First-principles data

lutetium cobalt carbide (LuCoC) (P42/mmc, no. 131)
functional: r2SCAN+rVV10
largest principal value of the plasma frequency tensor: 2.89 eV
plasma frequency anisotropy (ω_p,max − ω_p,min): 0.83 eV

tungsten nickel boride (W3NiB3) (Cmcm, no. 63)
functional: r2SCAN+rVV10
largest principal value of the plasma frequency tensor: 4.42 eV
plasma frequency anisotropy ω_p,max/ω_p,min: 1.14